Simulation summary

formula, symmetry, theory, "upper-to-lower edge frequency ratio of the lowest phonon band gap (r2SCAN, 1 if no gap)", phonon zero-point energy computed with the r2SCAN functional [meV atom⁻¹], r2SCAN phonon entropy Sph(298 K) [J/(mol K)]
BaO3, Aea2, "r2SCAN, harmonic", 1.2, 56.8, 110.0
B5AsP4, I-4, "r2SCAN+rVV10, harmonic", 1.29, 98.6, 107
Ti3O(PO4)3, P21/m, "r2SCAN, harmonic", 1.02, 91.2, 300
AlGeO3, P-31m, "r2SCAN, harmonic", 1.09, 84.7, 67.0
Hf4AsN4Te, P2/m, "r2SCAN, harmonic", 1.82, 55.5, 260
Y2Ge3, P-1, "r2SCAN, harmonic", 1, 26.6, 181.5
LaHSiO3, P-62c, "r2SCAN, harmonic", 1.05, 96.5, 99.6
Ge10Se3, Im-3, "r2SCAN+rVV10, harmonic", 1.03, 33.0, 437